r²SCAN gives the Sc-Rh-Pd-Al compound Sc2RhPdAl4 (#38) an energy above hull of 36 meV/atom, a cohesive energy of 4.83 eV/atom, a states at Fermi level of 0.57 per eV per atom, an unenhanced Sommerfeld coefficient of 10.64 mJ/(mol K²) and a density of 4.93 g/cm³.
r²SCAN predicts that Ca3MgGa (Cmcm) has an energy above hull of 70 meV/atom, a cohesive energy of 2.39 eV/atom, a states at Fermi level of 0.62 per eV per atom, an unenhanced Sommerfeld coefficient of 7.30 mJ/(mol K²) and a density of 2.37 g/cm³.
r²SCAN gives Sc3CoGa3Si2 (scandium cobalt gallium silicide) (#189) an energy above hull of 23 meV/atom, a cohesive energy of 4.53 eV/atom, a states at Fermi level of 0.26 per eV per atom, an unenhanced Sommerfeld coefficient of 5.40 mJ/(mol K²) and a density of 5.24 g/cm³.
r²SCAN gives the Fe-Co compound Fe3Co (#123) an energy above hull of 5 meV/atom, a cohesive energy of 4.81 eV/atom, a states at Fermi level of 0.31 per eV per atom, an unenhanced Sommerfeld coefficient of 2.92 mJ/(mol K²) and a density of 8.21 g/cm³.
r²SCAN predicts that the Ba-Sr-Ga-Sn compound Ba4SrGa5Sn (#187) has an energy above hull of 12 meV/atom, a cohesive energy of 3.10 eV/atom, a states at Fermi level of 0.29 per eV per atom, an unenhanced Sommerfeld coefficient of 7.6 mJ/(mol K²), a density of 5.49 g/cm³ and a formation energy with spin-orbit coupling of -0.609 eV/atom.
r2SCAN+rVV10 gives Co5PdSe12 (cobalt palladium selenide) (#12) an energy above hull of 62 meV/atom, a cohesive energy of 3.73 eV/atom, a states at Fermi level of 0.54 per eV per atom, an unenhanced Sommerfeld coefficient of 23.0 mJ/(mol K²) and a density of 6.69 g/cm³.
r²SCAN gives Ce3Pr4PmN8 (cerium praseodymium promethium nitride) (#166) an energy above hull of 2 meV/atom, a states at Fermi level of 0.52 per eV per atom, an unenhanced Sommerfeld coefficient of 19.7 mJ/(mol K²), a density of 7.59 g/cm³ and a net moment without the 4f moments of Pr and Pm of 0.00 μB per formula unit.
r²SCAN predicts that the Ti-Nb-Pd compound TiNbPd14 (#123) has an energy above hull of 35 meV/atom, a cohesive energy of 4.61 eV/atom, a states at Fermi level of 0.90 per eV per atom, an unenhanced Sommerfeld coefficient of 34.1 mJ/(mol K²) and a density of 11.28 g/cm³.
r²SCAN gives the Hf-V-Ir compound Hf4VIr3 (#139) an energy above hull of 62 meV/atom, a cohesive energy of 7.23 eV/atom, a states at Fermi level of 0.60 per eV per atom, an unenhanced Sommerfeld coefficient of 11.28 mJ/(mol K²), a density of 16.1 g/cm³ and a formation energy with spin-orbit coupling of -0.806 eV/atom.
r²SCAN gives the Ta-V-Mo compound TaV3Mo4 (#47) an energy above hull of 35 meV/atom, a cohesive energy of 5.68 eV/atom, a states at Fermi level of 0.65 per eV per atom, an unenhanced Sommerfeld coefficient of 12.24 mJ/(mol K²), a density of 9.98 g/cm³ and a formation energy with spin-orbit coupling of -0.121 eV/atom.
r²SCAN gives the Hf-Co-Ga compound HfCo3Ga2 (#65) an energy above hull of 63 meV/atom, a cohesive energy of 4.67 eV/atom, a states at Fermi level of 0.31 per eV per atom, an unenhanced Sommerfeld coefficient of 4.32 mJ/(mol K²), a density of 10.46 g/cm³ and a formation energy with spin-orbit coupling of -0.308 eV/atom.
r²SCAN gives the Fe-Pt-Au compound FePt2Au (#123) an energy above hull of 31 meV/atom, a cohesive energy of 5.06 eV/atom, a states at Fermi level of 0.44 per eV per atom, an unenhanced Sommerfeld coefficient of 4.12 mJ/(mol K²), a density of 17.49 g/cm³ and a formation energy with spin-orbit coupling of -0.186 eV/atom.
r²SCAN predicts that BaRh3As2 (barium rhodium arsenide) (#12) has an energy above hull of 35 meV/atom, a cohesive energy of 4.76 eV/atom, a states at Fermi level of 0.58 per eV per atom, an unenhanced Sommerfeld coefficient of 8.16 mJ/(mol K²) and a density of 8.30 g/cm³.
r²SCAN predicts that the Sc-Ti-Cu-In compound ScTiCu4In2 (#123) has an energy above hull of 25 meV/atom, a cohesive energy of 3.90 eV/atom, a states at Fermi level of 0.28 per eV per atom, an unenhanced Sommerfeld coefficient of 5.28 mJ/(mol K²) and a density of 7.74 g/cm³.
r²SCAN predicts that ThRh2Si2 (I4/mmm) has an energy above hull of 0.0 meV/atom, a cohesive energy of 6.37 eV/atom, a states at Fermi level of 0.54 per eV per atom, an unenhanced Sommerfeld coefficient of 6.40 mJ/(mol K²), a density of 9.62 g/cm³ and a formation energy with spin-orbit coupling of -1.147 eV/atom.
r²SCAN predicts that the Hf-Ir-Ga compound HfIrGa2 (#63) has an energy above hull of 49 meV/atom, a cohesive energy of 5.49 eV/atom, a states at Fermi level of 0.34 per eV per atom, an unenhanced Sommerfeld coefficient of 3.24 mJ/(mol K²), a density of 12.93 g/cm³ and a formation energy with spin-orbit coupling of -0.698 eV/atom.